Computed values

| formula | space group | theory | remark | result |
|---|---|---|---|---|
| Hg2Mn2SF6 | Fd-3m | HSE06 hybrid DFT | - | max. abs. magnetic moment per Mn atom (within atomic spheres) 4.28 Bohr magnetons |
| RbNaCuBr4 | P-1, triclinic | HSE06 hybrid DFT | - | max. abs. magnetic moment per Cu atom (within atomic spheres) 0.57 Bohr magnetons; max. abs. magnetic moment per Br atom (within atomic spheres) 0.10 Bohr magnetons |
| Rb3Tl4Cl8 | C2/m, monoclinic | HSE06 hybrid DFT | - | max. abs. magnetic moment per Tl atom (within atomic spheres) 0.30 Bohr magnetons |
| NiFe2(PO4)3 | R-3c | HSE06 hybrid DFT | - | max. abs. magnetic moment per Fe atom (within atomic spheres) 3.94 Bohr magnetons; max. abs. magnetic moment per Ni atom (within atomic spheres) 1.75 Bohr magnetons |
| Rb2Tl3OsO6 | C2/m | HSE06 hybrid DFT | - | max. abs. magnetic moment per Os atom (within atomic spheres) 0.42 Bohr magnetons |
| Tl2BaMoBr8 | P2/m | HSE06 hybrid DFT | - | max. abs. magnetic moment per Mo atom (within atomic spheres) 1.95 Bohr magnetons |
| PbCuCoF6 | C2/c, monoclinic | HSE06 hybrid DFT | - | max. abs. magnetic moment per Co atom (within atomic spheres) 2.63 Bohr magnetons; max. abs. magnetic moment per Cu atom (within atomic spheres) 0.83 Bohr magnetons |
| NaWF6 | P-1, triclinic | HSE06 hybrid DFT | - | max. abs. magnetic moment per W atom (within atomic spheres) 0.43 Bohr magnetons |
| Ag3ScF7 | Cm, monoclinic | HSE06 hybrid DFT | - | max. abs. magnetic moment per Ag atom (within atomic spheres) 0.30 Bohr magnetons |
| Rb2MnBr6 | Fm-3m, cubic | HSE06 hybrid DFT | - | max. abs. magnetic moment per Mn atom (within atomic spheres) 3.56 Bohr magnetons |
| 3R-tantalum disulphide | - | HSE06 hybrid DFT | - | max. abs. magnetic moment per Ta atom (within atomic spheres) 0.38 Bohr magnetons |
| ThPaV2O8 | I-4, tetragonal | HSE06 hybrid DFT | - | max. abs. magnetic moment per V atom (within atomic spheres) 1.48 Bohr magnetons |
| Mg5VO6 | C2/m, monoclinic | HSE06 hybrid DFT | - | max. abs. magnetic moment per V atom (within atomic spheres) 2.23 Bohr magnetons |
| BaHoCo4O7 | Cmc2_1, orthorhombic | HSE06 hybrid DFT | 4f moments left out | max. abs. magnetic moment per Co atom (within atomic spheres) 2.86 Bohr magnetons; max. abs. magnetic moment per O atom (within atomic spheres) 0.14 Bohr magnetons |
| KNaPaF6 | P-3, trigonal | HSE06 hybrid DFT | - | max. abs. magnetic moment per Pa atom (within atomic spheres) 0.81 Bohr magnetons |
| Cd5MnBr12 | C2/m, monoclinic | HSE06 hybrid DFT | - | max. abs. magnetic moment per Mn atom (within atomic spheres) 4.58 Bohr magnetons |